At the r2SCAN meta-GGA level, Ga₂CuNi₄La (space group R3̄m, #166) shows an electrons per atom (filled shells, Cu 3d) of 9.7, a band centre from the Fermi level (filled shells, Cu 3d) of -3.15 eV, an electrons per atom (filled shells, Ga 4s) of 1.3, a band centre from the Fermi level (filled shells, Ga 4s) of -7.26 eV, an electrons per atom (filled shells, Ga 4p) of 2.6 and a band centre from the Fermi level (filled shells, Ga 4p) of -3.50 eV.
At the r2SCAN meta-GGA level, TiNbMnCo (space group P4mm) shows an electrons per atom (filled shells, Co 3d) of 7.8 and a band centre from the Fermi level (filled shells, Co 3d) of -2.56 eV.
According to r2SCAN meta-GGA, Pt₄PdSe₈ (space group R3̄m, #166) has an electrons per atom (filled shells, Pd 4d) of 9.2, a band centre from the Fermi level (filled shells, Pd 4d) of -2.24 eV, an electrons per atom (filled shells, Pt 5d) of 8.5, a band centre from the Fermi level (filled shells, Pt 5d) of -4.23 eV, an electrons per atom (filled shells, Se 4p) of 4.3 and a band centre from the Fermi level (filled shells, Se 4p) of -3.95 eV.
According to r2SCAN meta-GGA, IrBiCaO₆ (space group P3̄1c, #163) has an electrons per atom (filled shells, O 2p) of 4.9 and a band centre from the Fermi level (filled shells, O 2p) of -3.05 eV.
At the r2SCAN+rVV10 level, LaPoCl (space group P4/nmm, #129) shows an electrons per atom (filled shells, La 5d) of 1.7, an electrons per atom (filled shells, La 4f) of 0.2, a band centre from the valence band top (filled shells, La 4f) of -1.91 eV, an electrons per atom (filled shells, Po 6p) of 4.5, a band centre from the valence band top (filled shells, Po 6p) of -1.73 eV and an electrons per atom (filled shells, Cl 3p) of 5.3.
According to r2SCAN meta-GGA, GaRh₅Ca₂P₂ (space group P4/mbm, #127) has an electrons per atom (filled shells, P 3p) of 3.5 and a band centre from the Fermi level (filled shells, P 3p) of -5.65 eV.
According to r2SCAN meta-GGA, La3YAl8 (space group R3m) has an electrons per atom (filled shells, Al 3p) of 2.1 and a band centre from the Fermi level (filled shells, Al 3p) of -2.88 eV.
According to r2SCAN+U+rVV10, Mn₂NaCs₃I₉ (space group P3̄m1, #164) has an electrons per atom (filled shells, Cs 5p) of 6.0, a band centre from the Fermi level (filled shells, Cs 5p) of -7.50 eV, an electrons per atom (filled shells, Mn 3d) of 5.3, a band centre from the Fermi level (filled shells, Mn 3d) of -4.18 eV, an electrons per atom (filled shells, I 5p) of 5.6 and a band centre from the Fermi level (filled shells, I 5p) of -1.47 eV.
According to r2SCAN meta-GGA, Mg₂ScO₆P (space group C2/c, #15) has an electrons per atom (filled shells, Sc 3d) of 1.2, a band centre from the valence band top (filled shells, Sc 3d) of -2.27 eV, an electrons per atom (filled shells, P 3p) of 1.0, a band centre from the valence band top (filled shells, P 3p) of -5.44 eV, an electrons per atom (filled shells, O 2p) of 5.2 and a band centre from the valence band top (filled shells, O 2p) of -2.25 eV.
At the r2SCAN meta-GGA level, Ga₄Ir₃Rh (space group P4/mmm, #123) shows an electrons per atom (filled shells, Ga 4p) of 2.1 and a band centre from the Fermi level (filled shells, Ga 4p) of -5.53 eV.
At the r2SCAN meta-GGA level, Pu₃PaNa₄S₈ (space group R3̄m, #166) shows an electrons per atom (filled shells, S 3p) of 4.7 and a band centre from the Fermi level (filled shells, S 3p) of -3.90 eV.
At the r2SCAN meta-GGA level, SnGa₅Ca₅ (space group P6̄m2, #187) shows an electrons per atom (filled shells, Ga 4s) of 1.2, a band centre from the Fermi level (filled shells, Ga 4s) of -6.18 eV, an electrons per atom (filled shells, Ga 4p) of 2.6, a band centre from the Fermi level (filled shells, Ga 4p) of -2.81 eV, an electrons per atom (filled shells, Sn 5s) of 1.7 and a band centre from the Fermi level (filled shells, Sn 5s) of -7.03 eV.
At the r2SCAN meta-GGA level, AlNi₂La₂ (space group Cmmm, #65) shows an electrons per atom (filled shells, La 5d) of 2.4, a band centre from the Fermi level (filled shells, La 5d) of -2.20 eV, an electrons per atom (filled shells, La 4f) of 0.2, a band centre from the Fermi level (filled shells, La 4f) of -1.47 eV, an electrons per atom (filled shells, Ni 3d) of 8.9 and a band centre from the Fermi level (filled shells, Ni 3d) of -1.82 eV.
According to r2SCAN meta-GGA, Zn₃RhSc₆ (space group P2₁/m, #11) has an electrons per atom (filled shells, Sc 3d) of 2.0, a band centre from the Fermi level (filled shells, Sc 3d) of -1.55 eV, an electrons per atom (filled shells, Rh 4d) of 8.4, a band centre from the Fermi level (filled shells, Rh 4d) of -3.01 eV, an electrons per atom (filled shells, Zn 3d) of 9.9 and a band centre from the Fermi level (filled shells, Zn 3d) of -7.20 eV.
According to r2SCAN meta-GGA, SrZnOS (strontium zinc oxysulfide) (space group Pbca, #61) has an electrons per atom (filled shells, Zn 3d) of 9.9, a band centre from the valence band top (filled shells, Zn 3d) of -5.18 eV, an electrons per atom (filled shells, O 2p) of 5.4, a band centre from the valence band top (filled shells, O 2p) of -1.94 eV, an electrons per atom (filled shells, S 3p) of 5.3 and a band centre from the valence band top (filled shells, S 3p) of -1.55 eV.
According to r2SCAN+U, Sr2Y4Cu2Fe2O13 (space group C2/c) has an electrons per atom (filled shells, Y 4d) of 1.2, a band centre from the valence band top (filled shells, Y 4d) of -3.08 eV, an electrons per atom (filled shells, Cu 3d) of 9.2, a band centre from the valence band top (filled shells, Cu 3d) of -3.53 eV, an electrons per atom (filled shells, Fe 3d) of 5.7 and a band centre from the valence band top (filled shells, Fe 3d) of -5.45 eV.
According to r2SCAN meta-GGA, FrAsP₂O₈ (space group P3̄, #147) has an electrons per atom (filled shells, O 2p) of 5.0 and a band centre from the valence band top (filled shells, O 2p) of -2.82 eV.
At the r2SCAN+rVV10 level, BiNa₂Cs (space group Pmmn, #59) shows an electrons per atom (filled shells, Cs 5p) of 6.0, a band centre from the valence band top (filled shells, Cs 5p) of -9.66 eV, an electrons per atom (filled shells, Bi 6s) of 1.8, a band centre from the valence band top (filled shells, Bi 6s) of -9.30 eV, an electrons per atom (filled shells, Bi 6p) of 4.7 and a band centre from the valence band top (filled shells, Bi 6p) of -0.68 eV.
According to r2SCAN meta-GGA, Ga₃Nb₅ (space group I4/mcm, #140) has an electrons per atom (filled shells, Nb 4d) of 4.2, a band centre from the Fermi level (filled shells, Nb 4d) of -1.93 eV, an electrons per atom (filled shells, Ga 4s) of 1.0, a band centre from the Fermi level (filled shells, Ga 4s) of -6.97 eV, an electrons per atom (filled shells, Ga 4p) of 2.3 and a band centre from the Fermi level (filled shells, Ga 4p) of -2.67 eV.
According to r2SCAN meta-GGA, Al₃Mg₂Si₂ (space group C2/m, #12) has an electrons per atom (filled shells, Al 3p) of 2.3, a band centre from the Fermi level (filled shells, Al 3p) of -4.41 eV, an electrons per atom (filled shells, Si 3p) of 3.4 and a band centre from the Fermi level (filled shells, Si 3p) of -4.13 eV.
According to r2SCAN meta-GGA, PtVTa₆ (space group Pm3̄, #200) has an electrons per atom (filled shells, Ta 5d) of 4.0, a band centre from the Fermi level (filled shells, Ta 5d) of -2.12 eV, an electrons per atom (filled shells, V 3d) of 3.8, a band centre from the Fermi level (filled shells, V 3d) of -1.35 eV, an electrons per atom (filled shells, Pt 5d) of 8.7 and a band centre from the Fermi level (filled shells, Pt 5d) of -4.51 eV.
According to r2SCAN meta-GGA, SnRhRuY (space group F4̄3m, #216) has an electrons per atom (filled shells, Y 4d) of 2.2, a band centre from the Fermi level (filled shells, Y 4d) of -2.99 eV, an electrons per atom (filled shells, Ru 4d) of 7.6, a band centre from the Fermi level (filled shells, Ru 4d) of -2.07 eV, an electrons per atom (filled shells, Rh 4d) of 8.4 and a band centre from the Fermi level (filled shells, Rh 4d) of -2.82 eV.
According to r2SCAN+rVV10, HgMg₃Po₄ (space group P4̄3m, #215) has an electrons per atom (filled shells, Hg 5d) of 10, a band centre from the valence band top (filled shells, Hg 5d) of -6.41 eV, an electrons per atom (filled shells, Po 6p) of 5.2 and a band centre from the valence band top (filled shells, Po 6p) of -1.63 eV.
At the r2SCAN+rVV10 level, C₁₆H₁₄N₂OS (space group P2₁, #4) shows an electrons per atom (filled shells, N 2p) of 3.5, a band centre from the valence band top (filled shells, N 2p) of -3.91 eV, an electrons per atom (filled shells, S 3p) of 3.9 and a band centre from the valence band top (filled shells, S 3p) of -2.92 eV.
At the r2SCAN meta-GGA level, AlZnLa (space group Pnma, #62) shows an electrons per atom (filled shells, La 5d) of 2.5, a band centre from the Fermi level (filled shells, La 5d) of -2.21 eV, an electrons per atom (filled shells, La 4f) of 0.2, a band centre from the Fermi level (filled shells, La 4f) of -1.45 eV, an electrons per atom (filled shells, Zn 3d) of 9.9 and a band centre from the Fermi level (filled shells, Zn 3d) of -7.46 eV.
According to r2SCAN meta-GGA, Ta₃AsSe₃ (space group P6₃/m, #176) has an electrons per atom (filled shells, Se 4p) of 4.3 and a band centre from the Fermi level (filled shells, Se 4p) of -4.16 eV.
At the r2SCAN+rVV10 level, Sn₃Pb₂BaSe₆ (space group C2/m, #12) shows an electrons per atom (filled shells, Ba 5p) of 6.0, a band centre from the valence band top (filled shells, Ba 5p) of -13.14 eV, an electrons per atom (filled shells, Pb 6s) of 1.9, a band centre from the valence band top (filled shells, Pb 6s) of -7.75 eV, an electrons per atom (filled shells, Pb 6p) of 1.7 and an electrons per atom (filled shells, Sn 5s) of 1.9.
According to r2SCAN+rVV10, Ba3Al3As5 (space group R-3c) has an electrons per atom (filled shells, Ba 5p) of 6.0, a band centre from the valence band top (filled shells, Ba 5p) of -13.39 eV, an electrons per atom (filled shells, Al 3p) of 1.9, an electrons per atom (filled shells, As 4s) of 1.6, a band centre from the valence band top (filled shells, As 4s) of -10.09 eV and an electrons per atom (filled shells, As 4p) of 4.3.
According to r2SCAN meta-GGA, TiU₃K₄N₈ (space group C2, #5) has an electrons per atom (filled shells, Ti 3d) of 2.2, a band centre from the valence band top (filled shells, Ti 3d) of -3.16 eV, an electrons per atom (filled shells, N 2p) of 3.9 and a band centre from the valence band top (filled shells, N 2p) of -2.89 eV.
At the r2SCAN+U level, MoSiP₃O₁₁ (space group R3̄c, #167) shows an electrons per atom (filled shells, O 2p) of 5.0 and a band centre from the valence band top (filled shells, O 2p) of -4.59 eV.
At the r2SCAN+rVV10 level, YbSbI₆ (space group C2, #5) shows an electrons per atom (filled shells, Yb 5d) of 1.9, an electrons per atom (filled shells, Yb 4f) of 13.4, a band centre from the Fermi level (filled shells, Yb 4f) of -1.38 eV, an electrons per atom (filled shells, Sb 5s) of 1.9, a band centre from the Fermi level (filled shells, Sb 5s) of -8.12 eV and an electrons per atom (filled shells, Sb 5p) of 2.4.
According to r2SCAN meta-GGA, LaCuGa2Al4 (space group P4/mmm) has an electrons per atom (filled shells, La 5d) of 2.2, a band centre from the Fermi level (filled shells, La 5d) of -2.96 eV, an electrons per atom (filled shells, La 4f) of 0.2, a band centre from the Fermi level (filled shells, La 4f) of -1.53 eV, an electrons per atom (filled shells, Cu 3d) of 9.7 and a band centre from the Fermi level (filled shells, Cu 3d) of -4.53 eV.